Within DD-RSH-CAM with spin-orbit coupling, InPF₆ in No. 148 is found to have a calculated Eg^dir − Eg (DD-RSH-CAM) of 0.17 eV.